DFT results

Q: What does rVV10 give for monoclinic NiMnTe₄ in P2/m?
A: The unit cell volume is 151.9 Å³ and the number of formula units Z is 1.

Task: estimate the GGA-PBEsol result for cubic aluminum nitride in Fm3̄m.
Answer: unit cell volume (Z = 4) 66.38 Å³